{"formula": "Li2AuP", "sg": "F-43m, No. 216", "xc": "r²SCAN", "volume of the conventional unit cell (Z = 4) [Å³]": 225.3}
{"formula": "HfZrTiSiO8", "sg": "I-4m2, No. 119", "xc": "PBEsol", "conventional cell volume (Z = 2) [Å³]": 276.0}